1. VCu [P4/mmm]: r2SCAN+SOC density of states N(E) averaged over approximately EF ± 0.2 eV 1.188 states/eV per atom
2. Zr2V3Cr [R-3m, No. 166]: HSE06 density of states N(E) averaged over approximately EF ± 0.2 eV 0.608 states/eV per atom
3. BaSrRhGe [R3m]: HSE06 density of states N(E) averaged over approximately EF ± 0.2 eV 0.944 states/eV per atom, mean Fermi velocity ⟨vF⟩ 2.644 10⁵ m/s
4. cupric telluride [P4/nmm, No. 129]: r2SCAN-L density of states N(E) averaged over approximately EF ± 0.2 eV 0.598 states/eV per atom, mean Fermi velocity ⟨vF⟩ 5.118 10⁵ m/s
5. TaMo5 [Cmmm], at 5 GPa: PBEsol density of states N(E) averaged over approximately EF ± 0.2 eV 0.499 states/eV per atom
6. Sc3Ir2Zn [P4/mmm, No. 123], (101) slab, 6.1 Å slab: v2-sregTM (remark: doubtful) density of states N(E) averaged over approximately EF ± 0.2 eV 1.006 states/eV per atom
7. GaAl3N3P [Cm, No. 8], biaxial ε∥ = +1.5%, (010) plane: LDA density of states N(E) averaged over approximately EF ± 0.2 eV 0.063 states/eV per atom, energy relative to the unstrained structure 4.985 meV per atom, direction-averaged in-plane stress σip (positive for tension) 3.932 GPa
8. Hf3Zr [Cmmm, No. 65]: HSEsol density of states N(E) averaged over approximately EF ± 0.2 eV 1.113 states/eV per atom, mean Fermi velocity ⟨vF⟩ 4.826 10⁵ m/s
9. Pt6SnSb [Fm-3m]: LDA density of states N(E) averaged over approximately EF ± 0.2 eV 0.516 states/eV per atom
10. MgNiO2 [I41/amd, No. 141], biaxial ε∥ = +1%, (001) plane: AM05+SOC (remark: not the ground state) density of states N(E) averaged over approximately EF ± 0.2 eV 0.440 states/eV per atom, maximum site-projected spin moment 1.219 μ_B, maximum absolute site-resolved orbital moment m_orb 0.124 μ_B
11. NbMoCN [R3m], at 10 GPa: LDA density of states N(E) averaged over approximately EF ± 0.2 eV 0.438 states/eV per atom, mean Fermi velocity ⟨vF⟩ 5.100 10⁵ m/s
12. Ti3NbRu3Co [P4mm, No. 99]: HSE06 density of states N(E) averaged over approximately EF ± 0.2 eV 0.223 states/eV per atom, spin polarization near the Fermi level 11.17 %, maximum site-projected spin moment 1.921 μ_B
13. BiSbAs2 [R3m, No. 160], uniaxial strain ∥ [1-100]: -0.5%: LDA density of states N(E) averaged over approximately EF ± 0.2 eV 0.215 states/eV per atom, energy relative to the unstrained structure 0.166 meV per atom, uniaxial stress (tension positive) -0.372 GPa
14. BaInGe [C2/m, No. 12]: PBEsol density of states N(E) averaged over approximately EF ± 0.2 eV 0.210 states/eV per atom, direction-averaged Drude plasma frequency 2.147 eV, direction-averaged ρλ 66.12 10⁻¹⁶ Ω m²
15. BaSrCu2As2 [P-3m1, No. 164], using the BaSrPt2As2 cell parameters: r2SCAN+SOC density of states N(E) averaged over approximately EF ± 0.2 eV 0.163 states/eV per atom
16. ScRuSn5 [P4/mmm, No. 123]: PBEsol+SOC density of states N(E) averaged over approximately EF ± 0.2 eV 0.532 states/eV per atom